Simulation summary

When BaEu₂PtO₅ (P4̄b2, #117) is calculated with r²SCAN, the density is 8.98 g/cm³.

When LiAg₂Sb (Fm3̄m, #225) is calculated with r²SCAN, the density is 7.52 g/cm³, the energy above competing phases is 56 meV/atom, the cohesive energy is 2.66 eV/atom and the states at Fermi level is 0.08 per eV per atom.